According to r²SCAN, Pd<sub>2</sub>Au<sub>5</sub>Ag<sub>2</sub> (#12) has a unit cell volume of 303.5 Å³, a number of formula units Z of 2 and a volume per atom of 16.86 Å³.
According to optB88-vdW, CsRbTl<sub>2</sub>Hg<sub>2</sub>S<sub>4</sub> (#3) has a unit cell volume of 344.1 Å³ and a number of formula units Z of 1.
According to r2SCAN+U, Ba<sub>16</sub>Cu<sub>7</sub>Hf<sub>2</sub>Te<sub>7</sub>O<sub>48</sub> (#123) has a unit cell volume (Z = 1) of 1098 Å³.
At the r2SCAN+rVV10 level, W2TiMoSe8 (Pmm2) shows a unit cell volume (12 atoms) of 251.5 Å³.
According to GGA-PBEsol, ordered In<sub>0.5</sub>Al<sub>0.5</sub>As<sub>0.5</sub>Sb<sub>0.5</sub> (#25) has a unit cell volume (4 atoms) of 90.54 Å³.
According to r²SCAN, MgZnO<sub>2</sub> (#115) has a unit cell volume of 47.29 Å³ and a number of formula units Z of 1.
At the r²SCAN level, Sr<sub>3</sub>Au<sub>4</sub>Sn<sub>4</sub> (#71) shows a unit cell volume (Z = 2) of 565.8 Å³.
At the r2SCAN+D3(BJ) level, Ag<sub>8</sub>In<sub>2</sub>Sn (#12) shows a unit cell volume (Z = 2) of 401.5 Å³.
At the GGA-PBEsol level, Ba<sub>4</sub>Si<sub>2</sub>SeS<sub>7</sub> (#1) shows a unit cell volume of 369.0 Å³, a number of formula units Z of 1 and a volume per atom of 26.36 Å³.
According to GGA-PBE, TaNbN2 (Imm2) has a unit cell volume (8 atoms) of 87.56 Å³ and a volume per atom of 10.95 Å³.
According to r²SCAN, MgZn<sub>2</sub>O<sub>3</sub> (#36) has a unit cell volume of 283.4 Å³ and a number of formula units Z of 4.
According to MACE-MPA-0 (machine-learned potential), Ta<sub>3</sub>Nb<sub>3</sub>CN<sub>5</sub> (#8) has a unit cell volume (24 atoms) of 261.4 Å³.